Calculated properties

With DFT-r2SCAN, we obtain for BaIr4Ge4 (No. 87) a bulk modulus of 141 GPa.